Calculated properties

## cubic Ca₃Ag [Pm3̄m]
GGA-PBEsol results
unit cell volume (4 atoms): 122.3 Å³

## orthorhombic YInN₂ [Cmmm]
GGA-PBEsol results
cell volume: 431.0 Å³
number of atoms in the cell: 32

## cubic LiMgNiIn [F4̄3m]
r²SCAN results
conventional cell volume: 248.8 Å³
number of atoms in the cell: 16

## cubic CoAg [Pm3̄m]
PET-OMat-S (machine-learned potential) results
unit-cell volume: 28.88 Å³
number of atoms in the cell: 2

## rhombohedral InCl₃ [R3̄c]
r²SCAN results
unit-cell volume (hexagonal axes, 24 atoms): 592.7 Å³

## monoclinic YScCO [C2/m]
SevenNet-0 (machine-learned potential) results
unit cell volume (16 atoms): 249.7 Å³
volume per atom: 15.60 Å³

## Pd2RhAl3 [P-3m1]
TM results
volume of the unit cell (6 atoms): 82.83 Å³
volume per atom: 13.81 Å³

## ferroelectric LiNbO3 [R3c]
GGA-PBE results
unit cell volume (hexagonal axes, Z = 6): 327.4 Å³

## rhombohedral CuHf₄N₃ [R3̄m]
r²SCAN results
unit cell volume (hexagonal axes, Z = 3): 316.1 Å³
volume per atom: 13.17 Å³

## NaOs2O6 [Fd-3m]
PET-OMAD-S (machine-learned potential) results
unit cell volume: 1020 Å³
number of atoms in the cell: 72

## orthorhombic ZrMoGe [Pnma]
r²SCAN results
volume of the unit cell: 209.6 Å³
number of formula units Z: 4

## rhombohedral NiSnF₆ [R3̄]
MACE-MPA-0 (machine-learned potential) results
volume of the unit cell (hexagonal axes, Z = 3): 331.1 Å³
volume per atom: 13.80 Å³